A15 Mo3Si [#223] | DFT-r2SCAN | charge-current spin polarization Pj (majority spin positive) 0.00 % | minimum directional plasma frequency 5.75 eV | max. eigenvalue of the ωp tensor 5.75 eV | ρ0λ 9.7 10⁻¹⁶ Ω m² | best-axis ρλ product 9.7 10⁻¹⁶ Ω m² | resistivity × electron MFP, worst axis 9.7 10⁻¹⁶ Ω m²